Task: estimate the HSE06 hybrid DFT result for Al on Hf's site next to Sc on Hf's site in HfO2 (space group Pca21) (remark: the host may rearrange around Al_Hf–Sc_Hf(0)).
Answer: E(2-/0) - E_VBM 1.56 eV and E_CBM - E(2-/0) 4.53 eV

Q: What does MACE-MPA-0 (machine-learned potential) give for In2Al2BAs5 (space group R3m, no. 160)?
A: The lowest zone-centre optic mode frequency (negative when imaginary) is 33.10 cm-1.